Simulation summary

Compound, Symmetry, Method, Result
KAg3Se2, C2/m, PET-MAD-S 1.6 (machine-learned potential), unit cell volume 582.1 Å³; number of formula units Z 4
ordered Hf0.2Ti0.8N, I4/m, r²SCAN, cell volume (20 atoms) 199.4 Å³
Pd3Au3Cu2, Immm, EAM (force field), unit cell volume (16 atoms) 238.5 Å³; volume per atom 14.90 Å³
In2B3N5, I-4m2, r2SCAN0, volume of the unit cell (20 atoms) 177.9 Å³; volume per atom 8.896 Å³
Ag2P2O7, C2/m, HISS, volume of the conventional unit cell 279.2 Å³; number of atoms in the cell 22; volume per atom 12.69 Å³
InGaSb2, P3m1, RPBE+D3, unit cell volume 130.4 Å³; number of formula units Z 1
HfPtSSe3, P3m1, optB88-vdW, unit cell volume 139.7 Å³; number of atoms in the cell 6
C40 TaSi2, -, PET-OMAD-S (machine-learned potential), cell volume V (Z = 3) 128.8 Å³
CrFe2Ni9, P4/mmm, MEAM (force field), volume of the unit cell (Z = 1) 134.3 Å³; volume per atom 11.19 Å³
InAlGa2O6, Cm, MACE-MPA-0 (machine-learned potential), volume of the unit cell 228.9 Å³; number of formula units Z 2
LuIrSi3, I4mm, r²SCAN, volume of the unit cell (Z = 2) 166.1 Å³; volume per atom 16.61 Å³
Hf2N2S, P-3m1, r²SCAN, conventional cell volume 71.24 Å³; number of atoms in the cell 5
Ba3Ga3N5, C2/c, r2SCAN+rVV10, volume of the unit cell (88 atoms) 1513 Å³
ZnFeP2O7, P1, GGA-PBEsol, unit cell volume (Z = 1) 123.6 Å³
V5CrMn6, Immm, MACE-MPA-0 (machine-learned potential), unit-cell volume 284.4 Å³; number of atoms in the cell 24; volume per atom 11.85 Å³
Hf2Ta3MoC6, P-3m1, r²SCAN, conventional cell volume 136.6 Å³; number of atoms in the cell 12
trigonal Te, -, r²SCAN, cell volume (3 atoms) 107.1 Å³
WMoN2, Imm2, r²SCAN, volume of the conventional unit cell 81.07 Å³; number of atoms in the cell 8
AlB3As4, P-43m, PET-OMat-S (machine-learned potential), cell volume 131.0 Å³; number of atoms in the cell 8
HfGeO4, P-421m, MACE-MPA-0 (machine-learned potential), unit cell volume (12 atoms) 133.5 Å³
YZrFe2Ir2, Imm2, r²SCAN, unit cell volume (12 atoms) 198.8 Å³
SnZn3O4, P3m1, GGA-PBEsol, volume of the unit cell 105.8 Å³; number of atoms in the cell 8
CoRuGeSi, Pmn21, LDA, unit cell volume 102.6 Å³; number of atoms in the cell 8
TiMnCo4Si2, R-3m, r²SCAN, cell volume (hexagonal axes) 271.0 Å³; number of formula units Z 3
K2NaAuO, P4/mmm, SevenNet-l3i5+D3(BJ) (machine-learned potential), conventional cell volume (Z = 1) 124.1 Å³; volume per atom 24.82 Å³
Rh2ZnIn5, P42/m, PET-OMAD-S (machine-learned potential), cell volume 336.1 Å³; number of atoms in the cell 16
TiMoSi, P-62m, r²SCAN, cell volume (9 atoms) 135.0 Å³
Ti4WC5, R-3m, GGA-PBE, "cell volume (hexagonal axes, Z = 3) 306.9 Å³"
CeNi5In, P63/mmc, r²SCAN, cell volume 399.6 Å³; number of atoms in the cell 28
LiNiSbO4, Pmc21, r2SCAN+U, unit cell volume (28 atoms) 297.9 Å³; volume per atom 10.64 Å³
Sn2Ge9Si, P3m1, GGA-PBEsol, unit cell volume 293.8 Å³; number of atoms in the cell 12
TlCdFCl2, P21/m, r2SCAN+rVV10, cell volume V (10 atoms) 241.8 Å³